First-principles data

Mg3AsN (space group P4/mbm) by r2SCAN + spin-orbit coupling -> thermopower of the undoped material at 900 K assuming DOS-proportional scattering -462 μV/K
TmAgSn (space group P6_3mc) by r2SCAN + spin-orbit coupling (remark: The undoped crystal's own electrons and holes change the coefficient by 10 μV/K or more up to 10²⁰ per cm³ at 300 K, up to 10²¹ at 600 K and up to 10²¹ at 900 K, and the second set's often at heavier doping and lower temperature too. Those values, of which some even have their sign reversed, hang on the overlap, and on giving electrons and holes the same relaxation time. r2SCAN can close a real gap. In the DFT code and without spin-orbit coupling, HSE06 gives these bands no gap) -> thermopower of the undoped material at 300 K assuming DOS-proportional scattering 3 μV/K, thermopower of the undoped material at 600 K assuming DOS-proportional scattering 5 μV/K, thermopower of the undoped material at 900 K assuming DOS-proportional scattering 6 μV/K
CaAs (space group P-62m) by HSE06 + spin-orbit coupling -> thermopower of the undoped material at 300 K assuming DOS-proportional scattering -154 μV/K, thermopower of the undoped material at 600 K assuming DOS-proportional scattering -88 μV/K, thermopower of the undoped material at 900 K assuming DOS-proportional scattering -83 μV/K
orthorhombic Sb2Se3 by HSE06 + spin-orbit coupling -> thermopower of the undoped material at 900 K assuming DOS-proportional scattering -602 μV/K